At the r2SCAN meta-GGA level, PdPt3 [Pm-3m, cubic] (remark: doubtful: it includes the strain energy of another functional's geometry) shows a mixing enthalpy (reference states: Pd and Pt, both in space group Fm-3m) of -29.89 meV per atom.